DFT results

Task: estimate the DFT (r2SCAN) result for KBa3IrO6 [R-3c].
Answer: electron effective mass in the ab plane 14 m_e and m<sub>e</sub>* along c 33 m_e

Task: estimate the r²SCAN+rVV10 result for C<sub>11</sub>H<sub>14</sub>BCoF<sub>4</sub> [Cc, #9].
Answer: m<sub>e</sub>* (19° from a*) 0.89 m_e, electron effective mass in a direction tilted 19 degrees from the c axis 1.9 m_e and m<sub>e</sub>* along b 12 m_e

Task: estimate the r²SCAN+rVV10 result for Ag2WS4 [I-42m].
Answer: electron effective mass in the ab plane 2.6 m_e and m<sub>e</sub>* along c 1.3 m_e

Q: What does r²SCAN+rVV10 give for C10H14N4O4S [Fdd2]?
A: The electron effective mass m<sub>e</sub>* along the a direction is 5.3 m_e, the m<sub>e</sub>* along c is 6.8 m_e and the m<sub>e</sub>* along b is 35 m_e.

Task: estimate the r²SCAN+rVV10 result for ordered Cs<sub>0.5</sub>Li<sub>0.5</sub>PmS<sub>2</sub> [Cmcm, #63].
Answer: electron effective mass m<sub>e</sub>* along the a direction 0.29 m_e, m<sub>e</sub>* along b 0.85 m_e and m<sub>e</sub>* along c 1.6 m_e

Q: What does r²SCAN+U give for ilmenite CoMnO<sub>3</sub>?
A: The electron effective mass in the ab plane is 1.9 m_e and the m<sub>e</sub>* along c is 18 m_e.

Q: What does r²SCAN+rVV10 give for KAuS2 [P4/mbm]?
A: The electron effective mass in the ab plane is 2.8 m_e and the m<sub>e</sub>* along c is 0.29 m_e.

Q: What does DFT (r2SCAN) give for AgF<sub>6</sub>KSe [P312, #149]?
A: The electron effective mass in the ab plane is 1.5 m_e and the m<sub>e</sub>* along c is 3.9 m_e.

Task: estimate the r²SCAN+rVV10 result for C<sub>6</sub>H<sub>6</sub>O<sub>7</sub> [P2<sub>1</sub>2<sub>1</sub>2<sub>1</sub>, #19].
Answer: m<sub>e</sub>* along c 6.0 m_e, m<sub>e</sub>* along b 6.3 m_e and electron effective mass m<sub>e</sub>* along the a direction 23 m_e

Task: estimate the r²SCAN+U result for CKMnO<sub>7</sub>P [P2<sub>1</sub>, #4].
Answer: m<sub>e</sub>* along b 1.1 m_e

Task: estimate the r²SCAN+rVV10 result for Na4Ra3P4 [Immm].
Answer: m<sub>e</sub>* along b 0.25 m_e, electron effective mass m<sub>e</sub>* along the a direction 0.51 m_e and m<sub>e</sub>* along c 37 m_e

Task: estimate the DFT (r2SCAN) result for lithium hexafluororhodate(IV) [P4<sub>2</sub>/mnm, #136].
Answer: electron effective mass in the ab plane 16 m_e and m<sub>e</sub>* along c 7.7 m_e

Task: estimate the DFT (r2SCAN) result for Ca2Ti2SnO8 [C2/m].
Answer: m<sub>e</sub>* along b 1.1 m_e, effective electron mass at 4° to the a direction 6.5 m_e and electron effective mass m<sub>e</sub>* at 4° from the (001) normal 40 m_e

Q: What does DFT (r2SCAN) give for CuNa<sub>5</sub>O<sub>2</sub>Te [P4/mmm, #123]?
A: The electron effective mass in the ab plane is 1.2 m_e and the m<sub>e</sub>* along c is 0.78 m_e.

Q: What does DFT (r2SCAN) give for Sr2CaWO6 [C2/m]?
A: The m<sub>e</sub>* along b is 0.70 m_e, the electron effective mass in a direction tilted 6 degrees from the c axis is 0.92 m_e and the m<sub>e</sub>* (6° from a*) is 4.4 m_e.

Q: What does r²SCAN+U give for Rb3CaMn2F9 [P-3m1]?
A: The electron effective mass in the ab plane is 0.50 m_e and the m<sub>e</sub>* along c is 0.51 m_e.

Q: What does r²SCAN+rVV10 give for C<sub>9</sub>H<sub>11</sub>Cl<sub>3</sub>N<sub>2</sub>O<sub>3</sub> [P-1, #2]?
A: The electron effective mass along an axis tilted 11 degrees from [110] is 7.0 m_e, the electron effective mass in a direction tilted 23 degrees from the c axis is 11 m_e and the electron effective mass along an axis tilted 23 degrees from [1−11] is 43 m_e.

Q: What does r²SCAN+rVV10 give for BeK<sub>2</sub>Po<sub>2</sub> [Ibam, #72]?
A: The m<sub>e</sub>* along c is 0.18 m_e, the m<sub>e</sub>* along b is 0.18 m_e and the electron effective mass m<sub>e</sub>* along the a direction is 0.19 m_e.

Q: What does DFT (r2SCAN) give for AlGaS<sub>5</sub>Sr<sub>2</sub> [Cmc2<sub>1</sub>, #36]?
A: The electron effective mass m<sub>e</sub>* along the a direction is 0.19 m_e, the m<sub>e</sub>* along c is 0.98 m_e and the m<sub>e</sub>* along b is 2.7 m_e.

Q: What does DFT (r2SCAN) give for Mg<sub>2</sub>MnN<sub>2</sub> [C2/m, #12]?
A: The electron effective mass along an axis tilted 7 degrees from [10−1] is 0.92 m_e, the m<sub>e</sub>* along b is 1.5 m_e and the electron effective mass along an axis tilted 20 degrees from [101] is 3.6 m_e.

Q: What does r²SCAN+rVV10 give for C<sub>4</sub>H<sub>4</sub>AgF<sub>4</sub>N<sub>2</sub>NbO [Cmce, #64]?
A: The electron effective mass m<sub>e</sub>* along the a direction is 0.86 m_e, the m<sub>e</sub>* along b is 2.0 m_e and the m<sub>e</sub>* along c is 13 m_e.

Q: What does DFT (r2SCAN) give for Cs2VO4H [Cmc21]?
A: The electron effective mass m<sub>e</sub>* along the a direction is 1.5 m_e, the m<sub>e</sub>* along c is 12 m_e and the m<sub>e</sub>* along b is 13 m_e.

Task: estimate the DFT (r2SCAN) result for LiBC [P63/mmc].
Answer: electron effective mass in the ab plane 0.32 m_e and m<sub>e</sub>* along c 0.19 m_e

Q: What does DFT (r2SCAN) give for potassium peroxodisulfate [P-1, #2]?
A: The electron effective mass in a direction tilted 15 degrees from the c axis is 16 m_e and the effective electron mass at 12° to the b* axis is 34 m_e.